First-principles data

At the r2SCAN+rVV10 level, KHg2O2I in P6222 shows a mean on site force constant (K) of 49 N/m, a mean on site force constant (Hg) of 222 N/m, a mean on site force constant (O) of 200 N/m and a mean on site force constant (I) of 28 N/m.

At the r2SCAN+rVV10 level, Fe2TaAs3 in P63/mmc shows a calculated band gap of 0.00 eV.

According to HSE06, MnNaRb2I6 in R-3m has a sizes of the largest moments within atomic spheres (Mn) of 4.41 μB.

At the r2SCAN level, Ni4Al3 in I4/mmm shows a density of 6.315 g/cm³, a mean distance to the nearest neighbour of 2.410 Å, a lattice constant a of 2.957 Å, a lattice constant c of 18.99 Å and a mean distance from the Al site to its first shell of neighbours of 2.648 Å.

According to r2SCAN + spin-orbit coupling, CoLa2Sb4 in P-4m2 has an orbital moments (spins along a, La) of 0.000 μB and an orbital moments (spins along a, Co) of 0.106 μB.

At the r2SCAN level, ZrAu6Zn in C2/m shows a states at the Fermi level of 0.33 per eV per atom.

According to HSE06, RuOF in P42/m has an electronic permittivity of 6.37, a refractive index of 2.52, a birefringence of 0.583, a reflectance below the gap of 0.187 and an electronic polarisability of 5.30 Å³ per formula unit.

At the r2SCAN+D4 level, GaInAg2Se4 in P-3m1 shows a volume of 25.4 Å³ per atom.